1. PbB₂S₄ in Cccm, no. 66: r²SCAN shifted to the HSE06 gap + spin-orbit coupling long-wavelength limit of the optical refractive index n_∞ 2.65, electronic part of the relative permittivity (ε_el) 7.02, refractive index at 589 nm 2.90, long-wavelength Δn 0.099, birefringence at 589 nm 0.182, direct optical absorption onset E_onset at 1 μm⁻¹ 2.79 eV
2. Cs2InVI6 in C2/m: r²SCAN+U+rVV10 shifted to the HSE06 gap long-wavelength limit of the optical refractive index n_∞ 2.45, electronic part of the relative permittivity (ε_el) 5.98, refractive index at 589 nm 3.42, long-wavelength Δn 0.197, birefringence at 589 nm 0.562, direct optical absorption onset E_onset at 1 μm⁻¹ 1.12 eV
3. Pm₂Cl₃ in C2/m, no. 12: r²SCAN+rVV10 shifted to the HSE06 gap long-wavelength limit of the optical refractive index n_∞ 2.77, electronic part of the relative permittivity (ε_el) 7.70, refractive index at 589 nm 2.05, long-wavelength Δn 0.182, birefringence at 589 nm 0.726, direct optical absorption onset E_onset at 1 μm⁻¹ 1.17 eV
4. C₁₆H₁₂CdN₁₀S₂ in P-1, no. 2: r²SCAN+rVV10 shifted to the HSE06 gap long-wavelength limit of the optical refractive index n_∞ 1.81, electronic part of the relative permittivity (ε_el) 3.28, refractive index at 589 nm 1.86, long-wavelength Δn 0.368, birefringence at 589 nm 0.406, ν_d 25
5. KNaPb2Br6 in R3: r²SCAN shifted to the HSE06 gap + spin-orbit coupling long-wavelength limit of the optical refractive index n_∞ 2.05, electronic part of the relative permittivity (ε_el) 4.21, refractive index at 589 nm 2.21, long-wavelength Δn 0.010, birefringence at 589 nm 0.012, direct optical absorption onset E_onset at 1 μm⁻¹ 2.48 eV
6. CsLi2NbS4 in I-42m: r²SCAN+rVV10 shifted to the HSE06 gap long-wavelength limit of the optical refractive index n_∞ 2.20, electronic part of the relative permittivity (ε_el) 4.83, refractive index at 589 nm 2.35, long-wavelength Δn 0.047, birefringence at 589 nm 0.064, ν_d 9.7
7. BaSnTeO₆ in P312, no. 149: r²SCAN shifted to the HSE06 gap long-wavelength limit of the optical refractive index n_∞ 1.78, electronic part of the relative permittivity (ε_el) 3.18, refractive index at 589 nm 1.81, long-wavelength Δn 0.027, birefringence at 589 nm 0.029, ν_d 44
8. diopside (CaMgSi₂O₆): r²SCAN shifted to the HSE06 gap long-wavelength limit of the optical refractive index n_∞ 1.66, electronic part of the relative permittivity (ε_el) 2.75, refractive index at 589 nm 1.67, long-wavelength Δn 0.030, birefringence at 589 nm 0.031, ν_d 75 [measured: refractive index 1.67 (diopside, at 589 nm, single value), size of the birefringence 0.029 (diopside, at 589 nm)]
9. GaGeBr3 in Cmcm: r²SCAN+rVV10 shifted to the HSE06 gap long-wavelength limit of the optical refractive index n_∞ 2.57, electronic part of the relative permittivity (ε_el) 6.63, refractive index at 589 nm 2.82, long-wavelength Δn 0.099, birefringence at 589 nm 0.134, direct optical absorption onset E_onset at 1 μm⁻¹ 2.82 eV
10. Pm(OH)₃ in P6₃/m, no. 176: r²SCAN shifted to the HSE06 gap long-wavelength limit of the optical refractive index n_∞ 1.74, electronic part of the relative permittivity (ε_el) 3.03, refractive index at 589 nm 1.76, long-wavelength Δn 0.022, birefringence at 589 nm 0.026, ν_d 57
11. HgGeF₃ in P-1, no. 2: r²SCAN+rVV10 shifted to the HSE06 gap long-wavelength limit of the optical refractive index n_∞ 2.38, electronic part of the relative permittivity (ε_el) 5.67, refractive index at 589 nm 2.33, long-wavelength Δn 1.439, birefringence at 589 nm 1.706, direct optical absorption onset E_onset at 1 μm⁻¹ 1.46 eV
12. C18H17BrO4 in P-1: r²SCAN+rVV10 shifted to the HSE06 gap long-wavelength limit of the optical refractive index n_∞ 1.89, electronic part of the relative permittivity (ε_el) 3.57, refractive index at 589 nm 2.05, long-wavelength Δn 0.660, birefringence at 589 nm 0.966, direct optical absorption onset E_onset at 1 μm⁻¹ 2.89 eV
13. Tl2YNpSe4 in P2/m: r²SCAN+rVV10 shifted to the HSE06 gap long-wavelength limit of the optical refractive index n_∞ 2.74, electronic part of the relative permittivity (ε_el) 7.51, refractive index at 589 nm 2.89, long-wavelength Δn 0.110, birefringence at 589 nm 0.429, direct optical absorption onset E_onset at 1 μm⁻¹ 1.84 eV
14. KAlH4 in Pnma: r²SCAN shifted to the HSE06 gap long-wavelength limit of the optical refractive index n_∞ 1.60, electronic part of the relative permittivity (ε_el) 2.56, refractive index at 589 nm 1.63, long-wavelength Δn 0.006, birefringence at 589 nm 0.007, ν_d 30
15. C13H13BrO3 in Cc: r²SCAN+rVV10 shifted to the HSE06 gap long-wavelength limit of the optical refractive index n_∞ 1.74, electronic part of the relative permittivity (ε_el) 3.02, refractive index at 589 nm 1.77, long-wavelength Δn 0.071, birefringence at 589 nm 0.078, ν_d 31
16. In₅AtBr₄ in C2/m, no. 12: r²SCAN+rVV10 shifted to the HSE06 gap long-wavelength limit of the optical refractive index n_∞ 2.83, electronic part of the relative permittivity (ε_el) 7.98, refractive index at 589 nm 3.49, long-wavelength Δn 0.158, birefringence at 589 nm 0.410, direct optical absorption onset E_onset at 1 μm⁻¹ 1.37 eV
17. P₂SeO₇ in Pa-3, no. 205: r²SCAN shifted to the HSE06 gap long-wavelength limit of the optical refractive index n_∞ 1.87, electronic part of the relative permittivity (ε_el) 3.48, refractive index at 589 nm 1.91, ν_d 24, direct optical absorption onset E_onset at 1 μm⁻¹ 4.92 eV, theoretical absorption onset energy minus bandgap 0.00 eV
18. NbTeBr3 in P2/c: r²SCAN+rVV10 shifted to the HSE06 gap long-wavelength limit of the optical refractive index n_∞ 2.60, electronic part of the relative permittivity (ε_el) 6.75, refractive index at 589 nm 2.87, long-wavelength Δn 0.253, birefringence at 589 nm 0.447, direct optical absorption onset E_onset at 1 μm⁻¹ 1.78 eV
19. Cu2MgSiSeS3 in Cm: r²SCAN shifted to the HSE06 gap long-wavelength limit of the optical refractive index n_∞ 2.44, electronic part of the relative permittivity (ε_el) 5.95, refractive index at 589 nm 2.58, long-wavelength Δn 0.082, birefringence at 589 nm 0.105, direct optical absorption onset E_onset at 1 μm⁻¹ 2.81 eV
20. K₂Cr₂O₇ in P-1, no. 2: r²SCAN shifted to the HSE06 gap long-wavelength limit of the optical refractive index n_∞ 1.89, electronic part of the relative permittivity (ε_el) 3.58, refractive index at 589 nm 1.96, long-wavelength Δn 0.078, birefringence at 589 nm 0.085, ν_d 18 [measured: refractive index 1.738 (single index listed)]
21. Cs₂(N₃)I in P4/mbm, no. 127: r²SCAN shifted to the HSE06 gap + spin-orbit coupling long-wavelength limit of the optical refractive index n_∞ 1.78, electronic part of the relative permittivity (ε_el) 3.18, refractive index at 589 nm 1.82, long-wavelength Δn 0.162, birefringence at 589 nm 0.180, ν_d 30
22. Tl3Dy2SbTe6 in C2/m: r²SCAN+rVV10 shifted to the HSE06 gap long-wavelength limit of the optical refractive index n_∞ 3.56, electronic part of the relative permittivity (ε_el) 12.7, refractive index at 589 nm 4.70, long-wavelength Δn 0.054, birefringence at 589 nm 0.852, direct optical absorption onset E_onset at 1 μm⁻¹ 1.55 eV
23. SrB₂Br₈ in C2/c, no. 15: r²SCAN+rVV10 shifted to the HSE06 gap long-wavelength limit of the optical refractive index n_∞ 1.82, electronic part of the relative permittivity (ε_el) 3.31, refractive index at 589 nm 1.85, long-wavelength Δn 0.024, birefringence at 589 nm 0.026, ν_d 37
24. RbNaCdSe₂ in P3m1, no. 156: r²SCAN+rVV10 shifted to the HSE06 gap long-wavelength limit of the optical refractive index n_∞ 2.18, electronic part of the relative permittivity (ε_el) 4.76, refractive index at 589 nm 2.38, long-wavelength Δn 0.006, birefringence at 589 nm 0.060, direct optical absorption onset E_onset at 1 μm⁻¹ 1.72 eV
25. LaCrReO6 in P-31c: r²SCAN+U shifted to the HSE06 gap long-wavelength limit of the optical refractive index n_∞ 2.32, electronic part of the relative permittivity (ε_el) 5.40, refractive index at 589 nm 2.36, long-wavelength Δn 0.128, birefringence at 589 nm 0.526, direct optical absorption onset E_onset at 1 μm⁻¹ 1.60 eV
26. CdNi(TeO₃)₂ in P1, no. 1: r²SCAN+U shifted to the HSE06 gap long-wavelength limit of the optical refractive index n_∞ 2.16, electronic part of the relative permittivity (ε_el) 4.65, refractive index at 589 nm 2.23, long-wavelength Δn 0.083, birefringence at 589 nm 0.101, ν_d 21
27. RbTl₂In₃Cl₆ in C2/m, no. 12: r²SCAN+rVV10 shifted to the HSE06 gap long-wavelength limit of the optical refractive index n_∞ 2.08, electronic part of the relative permittivity (ε_el) 4.32, refractive index at 589 nm 2.20, long-wavelength Δn 0.002, birefringence at 589 nm 0.004, ν_d 10
28. RbAuBr₂Cl in C2/m, no. 12: r²SCAN+rVV10 shifted to the HSE06 gap long-wavelength limit of the optical refractive index n_∞ 3.17, electronic part of the relative permittivity (ε_el) 10.0, long-wavelength Δn 1.947, birefringence at 589 nm 0.875, direct optical absorption onset E_onset at 1 μm⁻¹ 0.77 eV
29. Cs₃Gd(PO₄)₂ in P2₁, no. 4: r²SCAN shifted to the HSE06 gap long-wavelength limit of the optical refractive index n_∞ 1.62, electronic part of the relative permittivity (ε_el) 2.62, refractive index at 589 nm 1.63, long-wavelength Δn 0.007, birefringence at 589 nm 0.007, ν_d 66
30. Sr₂NF in R-3m, no. 166: r²SCAN shifted to the HSE06 gap long-wavelength limit of the optical refractive index n_∞ 2.06, electronic part of the relative permittivity (ε_el) 4.24, refractive index at 589 nm 2.20, long-wavelength Δn 0.012, birefringence at 589 nm 0.009, direct optical absorption onset E_onset at 1 μm⁻¹ 2.72 eV
31. LuY₃O₆ in C2, no. 5: r²SCAN shifted to the HSE06 gap long-wavelength limit of the optical refractive index n_∞ 1.90, electronic part of the relative permittivity (ε_el) 3.59, refractive index at 589 nm 1.92, long-wavelength Δn 0.001, birefringence at 589 nm 0.002, ν_d 46
32. CdI2-type NiO₂: r²SCAN+U+rVV10 shifted to the HSE06 gap long-wavelength limit of the optical refractive index n_∞ 2.98, electronic part of the relative permittivity (ε_el) 8.89, refractive index at 589 nm 3.38, long-wavelength Δn 0.667, birefringence at 589 nm 0.823, direct optical absorption onset E_onset at 1 μm⁻¹ 2.73 eV